Simulation summary

r2SCAN+rVV10 gives AlCrTe4 (P2/m, no. 10) a largest spin moment within a sphere of 2.98 μB. DFT (r2SCAN) gives Ca3Ni2Pd7 (R-3m, no. 166) a largest spin moment within a sphere of 0.78 μB. DFT (r2SCAN) predicts that Ba4La2RuSbO12 (C2/m, no. 12) has a largest spin moment within a sphere of 1.62 μB. DFT (r2SCAN) gives NaCa3RuO6 (R-3c, no. 167) a largest spin moment within a sphere of 1.55 μB, a mean spin splitting in the top 1 eV of filled states of 0.011 eV, a mean spin splitting in the bottom 1 eV of empty states of 0.007 eV and a best other order less best altermagnet of 13 meV per magnetic atom. DFT (r2SCAN) predicts that Fe3PdAl4 (P2/m) has a largest spin moment within a sphere of 2.28 μB. DFT (r2SCAN) gives Sc4Mg3 (I4/mmm, no. 139) a largest spin moment within a sphere of 0.39 μB. DFT (r2SCAN) gives Ti8NbMo2 (C2/m, no. 12) a largest spin moment within a sphere of 0.50 μB. r2SCAN+rVV10 predicts that RbNiPu2Se4 (Cmcm, no. 63) has a largest spin moment within a sphere of 4.82 μB.